DFT results

At the r2SCAN level, Mo5Ru [#123] shows a conventional cell volume (6 atoms) of 92.52 Å³.
At the PET-MAD-S 1.6 (machine-learned potential) level, Li6SnWS8 [#111] shows a cell volume V of 437.1 Å³ and a number of formula units Z of 1.
According to PBE, SmPtSi3 [#42] (remark: doubtful: the pseudopotential, basis or grid may have caused an error) has a unit cell volume (20 atoms) of 360.7 Å³.
According to PET-OMat-S (machine-learned potential), TaNb2Ag6 [#166] has a volume of the conventional unit cell (hexagonal axes, 27 atoms) of 472.8 Å³.